First-principles data

Compound; Symmetry; System; Theory; Remark; Largest ratio of power factor to scattering time at 300 K with a thermopower of at least 100 μV/K in magnitude [×10¹⁰ W/(m K² s)]; Largest ratio of power factor to scattering time at 600 K with a thermopower of at least 100 μV/K in magnitude [×10¹⁰ W/(m K² s)]; Largest ratio of power factor to scattering time at 900 K with a thermopower of at least 100 μV/K in magnitude [×10¹⁰ W/(m K² s)]
MgCuYTe3; P21/m, no. 11; mobile electrons; r2SCAN with spin–orbit coupling; The undoped crystal's own electrons and holes change the coefficient by 10 μV/K or more up to 10¹⁸ per cm³ at 600 K and up to 10¹⁹ at 900 K, and the second set's often at heavier doping and lower temperature too. Those values hang on the gap, and on giving electrons and holes the same relaxation time. r2SCAN usually makes a gap too narrow. HSE06 gives these bands a gap of 0.88 eV; 3.7; 9.3; 22